Within r²SCAN, Sr₄ZrN₄ in P1̄ is found to have a S_vib(50 K) of 23.4 J/(mol K), a S_vib(100 K) of 76.5 J/(mol K), a S_vib(200 K) of 173.7 J/(mol K), a S_vib(298 K) of 246.6 J/(mol K), a S_vib(600 K) of 390.6 J/(mol K) and a S_vib(1000 K) of 503.1 J/(mol K).
Within r²SCAN, BaAgGa₂Si in Imm2 is found to have a convex hull distance ΔE_hull of 45 meV atom⁻¹, a crystal binding energy relative to isolated atoms of 3.42 eV per atom, a density of states at the Fermi energy of 0.29 per eV per atom, a bare Sommerfeld coefficient of 3.40 mJ/(mol K²) and a D_calc of 6.22 g/cm3.
ScNbSi in P4/nmm was studied in PBEsol+DMFT, where its Sommerfeld coefficient γ equals 9.996 mJ/(mol K²).
Within r²SCAN+rVV10, La₃PS₂ in Immm is found to have a convex hull distance ΔE_hull of 0.0 meV atom⁻¹, a crystal binding energy relative to isolated atoms of 6.03 eV per atom, a density of states at the Fermi energy of 0.41 per eV per atom, a bare Sommerfeld coefficient of 5.82 mJ/(mol K²) and a D_calc of 5.44 g/cm3.
LaPd₅As₂ in Immm was studied in r²SCAN, where its convex hull distance ΔE_hull equals 34 meV atom⁻¹, its crystal binding energy relative to isolated atoms equals 4.48 eV per atom, its density of states at the Fermi energy equals 0.56 per eV per atom, its bare Sommerfeld coefficient equals 10.64 mJ/(mol K²) and its D_calc equals 9.47 g/cm3.
ZrTiS₄ in C2/m was studied in r²SCAN+rVV10, where its heat capacity at constant volume (50 K) equals 28.2 J/(mol K), its heat capacity at constant volume (100 K) equals 71.4 J/(mol K), its heat capacity at constant volume (200 K) equals 118.8 J/(mol K), its heat capacity at constant volume (298 K) equals 134.4 J/(mol K), its heat capacity at constant volume (600 K) equals 145.8 J/(mol K) and its heat capacity at constant volume (1000 K) equals 148.2 J/(mol K).
Gd₂Ni₂Sn in Cmmm was studied in r²SCAN, where its convex hull distance ΔE_hull equals 34 meV atom⁻¹, its crystal binding energy relative to isolated atoms equals 4.66 eV per atom, its density of states at the Fermi energy equals 0.67 per eV per atom, its bare Sommerfeld coefficient equals 7.90 mJ/(mol K²), its D_calc equals 8.89 g/cm3 and its formation energy per atom including spin-orbit coupling equals -0.546 eV per atom.
Within r²SCAN, MnIr5Al6 in Cmmm is found to have a convex hull distance ΔE_hull of 41 meV atom⁻¹, a crystal binding energy relative to isolated atoms of 5.93 eV per atom, a density of states at the Fermi energy of 0.19 per eV per atom, a bare Sommerfeld coefficient of 5.3 mJ/(mol K²), a D_calc of 12.32 g/cm3 and a formation energy per atom including spin-orbit coupling of -0.880 eV per atom.
Within PBEsol+DMFT, Nb₂V₂CN₃ in P3m1 is found to have a Sommerfeld coefficient γ of 12.152 mJ/(mol K²).
Within PBEsol+DMFT, a 2D form of VSnS₄ in P2/c (thickness 1 layer) is found to have a Sommerfeld coefficient γ of 29.808 mJ/(mol K²).
62.5MgO-25Al₂O₃-12.5SiO₂ glass (mol%) was studied in r²SCAN+rVV10 (remark: a learned potential made the glass), where its vibrational entropy at 300 K equals 1.77 k_B per atom and its zero-point energy (ZPE) equals 85.0 meV atom⁻¹.
Within r²SCAN, Cu₂Ge₃O₈ in C2/m is found to have a S_vib(50 K) of 9 J/(mol K), a S_vib(100 K) of 43 J/(mol K), a S_vib(200 K) of 129 J/(mol K), a S_vib(298 K) of 212 J/(mol K), a S_vib(600 K) of 400 J/(mol K) and a S_vib(1000 K) of 556 J/(mol K).
LaNi₂GeSb in P4/nmm was studied in r²SCAN+rVV10, harmonic, at constant volume, where its molar heat capacity at constant volume at 298 K (harmonic, r²SCAN) equals 118.5 J/(mol K).
Within r²SCAN, Mg5ZnIn2 in P63/mmc is found to have a convex hull distance ΔE_hull of 73 meV atom⁻¹, a crystal binding energy relative to isolated atoms of 1.91 eV per atom, a density of states at the Fermi energy of 0.28 per eV per atom, a bare Sommerfeld coefficient of 5.36 mJ/(mol K²) and a D_calc of 3.78 g/cm3.
La₄RhO₇ in C2/m was studied in r²SCAN, where its convex hull distance ΔE_hull equals 31 meV atom⁻¹, its crystal binding energy relative to isolated atoms equals 6.61 eV per atom, its density of states at the Fermi energy equals 0.09 per eV per atom, its bare Sommerfeld coefficient equals 2.6 mJ/(mol K²) and its D_calc equals 6.89 g/cm3.
Within r²SCAN, Pt₃Zn₅ in Cmmm is found to have a convex hull distance ΔE_hull of 29 meV atom⁻¹, a crystal binding energy relative to isolated atoms of 3.57 eV per atom, a density of states at the Fermi energy of 0.22 per eV per atom, a bare Sommerfeld coefficient of 4.08 mJ/(mol K²), a D_calc of 13.39 g/cm3 and a formation energy per atom including spin-orbit coupling of -0.493 eV per atom.
CaIn2F8 in C2/m was studied in r²SCAN, where its heat capacity at constant volume (50 K) equals 53 J/(mol K), its heat capacity at constant volume (100 K) equals 121 J/(mol K), its heat capacity at constant volume (200 K) equals 201 J/(mol K), its heat capacity at constant volume (298 K) equals 235 J/(mol K), its heat capacity at constant volume (600 K) equals 263 J/(mol K) and its heat capacity at constant volume (1000 K) equals 271 J/(mol K).
Within r²SCAN, La₈Ir₅Pd in I4̄ is found to have a convex hull distance ΔE_hull of 0.0 meV atom⁻¹, a crystal binding energy relative to isolated atoms of 5.86 eV per atom, a density of states at the Fermi energy of 0.52 per eV per atom, a bare Sommerfeld coefficient of 17.1 mJ/(mol K²), a D_calc of 9.84 g/cm3 and a formation energy per atom including spin-orbit coupling of -0.745 eV per atom.
CrPd₆Cu₅ in Cmmm was studied in r²SCAN, where its convex hull distance ΔE_hull equals 0.0 meV atom⁻¹, its crystal binding energy relative to isolated atoms equals 4.10 eV per atom, its density of states at the Fermi energy equals 0.44 per eV per atom, its bare Sommerfeld coefficient equals 12.5 mJ/(mol K²) and its D_calc equals 10.38 g/cm3.
Within r²SCAN, NbFe₂Ni₉ in P4/mmm is found to have a convex hull distance ΔE_hull of 29 meV atom⁻¹, a crystal binding energy relative to isolated atoms of 4.95 eV per atom, a density of states at the Fermi energy of 0.48 per eV per atom, a bare Sommerfeld coefficient of 13.6 mJ/(mol K²) and a D_calc of 9.00 g/cm3.
Cr₂N (chromium heminitride) in I4₁/amd was studied in r²SCAN, where its convex hull distance ΔE_hull equals 153 meV atom⁻¹, its crystal binding energy relative to isolated atoms equals 4.34 eV per atom, its density of states at the Fermi energy equals 0.61 per eV per atom, its bare Sommerfeld coefficient equals 4.32 mJ/(mol K²) and its D_calc equals 5.76 g/cm3. In the lab, Cr2N (hexagonal, P-31m) shows a cohesive energy of 4.78 eV per atom (atomization enthalpy at 298 K, thermochemical cycle) and a density of 6.51 g/cm³ (theoretical density).
K₃Ce₂ThSe₆ in C2/m was studied in r²SCAN+rVV10, where its convex hull distance ΔE_hull equals 18 meV atom⁻¹, its crystal binding energy relative to isolated atoms equals 4.78 eV per atom, its density of states at the Fermi energy equals 0.68 per eV per atom, its bare Sommerfeld coefficient equals 19.2 mJ/(mol K²), its D_calc equals 4.96 g/cm3 and its formation energy per atom including spin-orbit coupling equals -1.943 eV per atom.
Within r²SCAN, CdPt3O6 in Cmmm is found to have a S_vib(50 K) of 13 J/(mol K), a S_vib(100 K) of 49 J/(mol K), a S_vib(200 K) of 123 J/(mol K), a S_vib(298 K) of 188 J/(mol K), a S_vib(600 K) of 334 J/(mol K) and a S_vib(1000 K) of 455 J/(mol K).
Ti₆Sb₂P in P6̄2m was studied in r²SCAN, where its convex hull distance ΔE_hull equals 0.0 meV atom⁻¹, its crystal binding energy relative to isolated atoms equals 4.84 eV per atom, its density of states at the Fermi energy equals 0.90 per eV per atom, its bare Sommerfeld coefficient equals 19.08 mJ/(mol K²), its D_calc equals 5.96 g/cm3 and its formation energy per atom including spin-orbit coupling equals -0.776 eV per atom.